Computed values

CuBSeS (space group Cc, no. 9) by r2SCAN (remark: signs depend on the cell's orientation) → electrons' part of the Pockels coefficient (r51) 0.63 pm/V, electrons' part of the Pockels coefficient (r42) -0.59 pm/V, electrons' part of the Pockels coefficient (r11) -0.08 pm/V, electrons' part of the Pockels coefficient (r23) -0.57 pm/V, electrons' part of the Pockels coefficient (r13) 0.60 pm/V, electrons' part of the Pockels coefficient (r62) 0.21 pm/V
MgGa2Te4 (space group I-4) by r2SCAN and r2SCAN+rVV10 (remark: signs depend on the cell's orientation) → electrons' part of the Pockels coefficient (r41) -4.61 pm/V, electrons' part of the Pockels coefficient (r63) -4.85 pm/V, electrons' part of the Pockels coefficient (r13) 1.25 pm/V, electrons' part of the Pockels coefficient (r51) 1.18 pm/V
ordered AlSb<sub>0.75</sub>As<sub>0.25</sub> (space group P-43m, no. 215) by r2SCAN and r2SCAN+rVV10 (remark: signs depend on the cell's orientation) → electrons' part of the Pockels coefficient (r41) 2.15 pm/V
Nb<sub>3</sub>InO<sub>9</sub> (space group P2<sub>1</sub>, no. 4) by r2SCAN (remark: signs depend on the cell's orientation) → electrons' part of the Pockels coefficient (r22) -0.74 pm/V, electrons' part of the Pockels coefficient (r43) -0.26 pm/V, electrons' part of the Pockels coefficient (r12) -0.06 pm/V, electrons' part of the Pockels coefficient (r32) -0.25 pm/V, electrons' part of the Pockels coefficient (r61) -0.06 pm/V, electrons' part of the Pockels coefficient (r63) -0.18 pm/V
TaCu<sub>2</sub>RbSe<sub>4</sub> (space group Ama2, no. 40) by r2SCAN and r2SCAN+rVV10 (remark: signs depend on the cell's orientation) → electrons' part of the Pockels coefficient (r51) -1.30 pm/V, electrons' part of the Pockels coefficient (r23) 1.39 pm/V, electrons' part of the Pockels coefficient (r42) 1.15 pm/V, electrons' part of the Pockels coefficient (r13) -1.48 pm/V, electrons' part of the Pockels coefficient (r33) 0.31 pm/V
GaNd<sub>3</sub>O<sub>6</sub> (space group Cmc2<sub>1</sub>, no. 36) by r2SCAN (remark: signs depend on the cell's orientation) → electrons' part of the Pockels coefficient (r33) 0.59 pm/V, electrons' part of the Pockels coefficient (r51) -0.38 pm/V, electrons' part of the Pockels coefficient (r23) -0.31 pm/V, electrons' part of the Pockels coefficient (r13) -0.39 pm/V, electrons' part of the Pockels coefficient (r42) -0.30 pm/V
GaBeCuSe<sub>3</sub> (space group Cm, no. 8) by r2SCAN (remark: signs depend on the cell's orientation) → electrons' part of the Pockels coefficient (r33) -2.23 pm/V, electrons' part of the Pockels coefficient (r11) 1.66 pm/V, electrons' part of the Pockels coefficient (r31) -1.43 pm/V, electrons' part of the Pockels coefficient (r53) -1.46 pm/V, electrons' part of the Pockels coefficient (r21) -1.15 pm/V, electrons' part of the Pockels coefficient (r62) -1.09 pm/V
NbInO<sub>4</sub> (space group Pnc2, no. 30) by r2SCAN (remark: signs depend on the cell's orientation) → electrons' part of the Pockels coefficient (r33) 0.77 pm/V, electrons' part of the Pockels coefficient (r42) 0.51 pm/V, electrons' part of the Pockels coefficient (r23) 0.45 pm/V, electrons' part of the Pockels coefficient (r13) 0.41 pm/V, electrons' part of the Pockels coefficient (r51) 0.45 pm/V
Ga<sub>4</sub>CdP<sub>4</sub>S (space group R3m, no. 160) by r2SCAN (remark: signs depend on the cell's orientation) → electrons' part of the Pockels coefficient (r33) -2.79 pm/V, electrons' part of the Pockels coefficient (r22) 1.75 pm/V, electrons' part of the Pockels coefficient (r51) 1.24 pm/V, electrons' part of the Pockels coefficient (r13) 1.23 pm/V
WSrON<sub>2</sub> (space group Pca2<sub>1</sub>, no. 29) by r2SCAN (remark: signs depend on the cell's orientation) → electrons' part of the Pockels coefficient (r33) -1.78 pm/V, electrons' part of the Pockels coefficient (r51) -1.72 pm/V, electrons' part of the Pockels coefficient (r42) -1.59 pm/V, electrons' part of the Pockels coefficient (r13) -1.32 pm/V, electrons' part of the Pockels coefficient (r23) -1.43 pm/V
WZrCu<sub>6</sub>S<sub>8</sub> (space group F-43m, no. 216) by r2SCAN (remark: signs depend on the cell's orientation) → electrons' part of the Pockels coefficient (r41) -0.14 pm/V
InLa<sub>3</sub>S<sub>6</sub> (space group Cmc2<sub>1</sub>, no. 36) by r2SCAN and r2SCAN+rVV10 (remark: signs depend on the cell's orientation) → electrons' part of the Pockels coefficient (r33) 0.92 pm/V, electrons' part of the Pockels coefficient (r13) -0.72 pm/V, electrons' part of the Pockels coefficient (r23) -0.66 pm/V, electrons' part of the Pockels coefficient (r51) -0.69 pm/V, electrons' part of the Pockels coefficient (r42) -0.62 pm/V